Computed values

compound; symmetry; method; remark; result
ZrPt8; I4/mmm; HSE; -; "cell volume V 280.2 Å³; number of formula units Z 2"
Ta2W3S5Se5; Cm; PBE+D3(BJ); -; "volume of the unit cell 574.0 Å³; number of atoms in the cell 30; volume per atom 19.13 Å³"
ScPd2Cu; P4/mmm; rVV10; -; volume of the conventional unit cell (Z = 1) 62.70 Å³
CuFe2Cr; I4/mmm; r²SCAN; doubtful; "cell volume 96.90 Å³; number of formula units Z 2"
Li2KCs3Sb2; Pm; GGA-PBEsol; -; "volume of the conventional unit cell (8 atoms) 320.7 Å³; volume per atom 40.08 Å³"
CaMgAu2In2; P-3m1; OFR2; -; volume of the conventional unit cell (6 atoms) 130.6 Å³
Mo4Te5Se3; Pm; r2SCAN+rVV10; -; "unit cell volume 291.7 Å³; number of formula units Z 1"
CuSiO3·H2O; R-3; BLYP; -; unit cell volume (hexagonal axes, 144 atoms) 1525 Å³
PbSnGe2Si2; P-1; GGA-PBEsol; -; "unit cell volume 312.5 Å³; number of formula units Z 2"
AuLiCl2; P63/mmc; r2SCAN+rVV10; -; volume of the conventional unit cell (8 atoms) 164.6 Å³
In8N4P2SbAs; P1; PET-MAD-S 1.6 (machine-learned potential); -; conventional cell volume (Z = 1) 343.7 Å³
Cu3SbSe4; I-42m; PBE+D3; -; "volume of the unit cell (Z = 2) 357.6 Å³; volume per atom 22.35 Å³"
Mn6Li3O13; C2/m; PBE+U; -; conventional cell volume (Z = 2) 493.2 Å³
Cr2O(PO4); C2/c; r2SCAN+U+rVV10; -; "volume of the conventional unit cell (Z = 4) 354.9 Å³; volume per atom 11.09 Å³"
Ag4CdCa; F-43m; r2SCAN-L; -; "unit-cell volume 499.0 Å³; number of atoms in the cell 24"
LiIr; P-6m2; vdW-DF; -; cell volume (2 atoms) 27.67 Å³
PtLaBN; P4/nmm; r²SCAN; -; "conventional cell volume 115.8 Å³; number of formula units Z 2; volume per atom 14.47 Å³"
YLa2B3N6; P-1; r2SCAN+rVV10; -; "volume of the conventional unit cell 291.8 Å³; number of formula units Z 2"
Sc5SiSe5; C2/m; GGA-PBEsol; -; "cell volume V 466.4 Å³; number of formula units Z 2; volume per atom 21.20 Å³"
NaGeSbTe3; P3m1; r2SCAN+rVV10; -; "unit cell volume 178.0 Å³; number of atoms in the cell 6; volume per atom 29.66 Å³"
cobaltous sulfide; I4/m; GGA-PBEsol; -; cell volume V (16 atoms) 212.1 Å³
CuMoTi2; Fm-3m; PET-OMat-S (machine-learned potential); -; "cell volume 241.5 Å³; number of formula units Z 4"
yttrium orthoborate; Cmcm; r²SCAN; -; volume of the conventional unit cell (60 atoms) 654.0 Å³
Fe2Pd6Ag; C2/m; GGA-PBEsol; -; unit cell volume (Z = 2) 256.5 Å³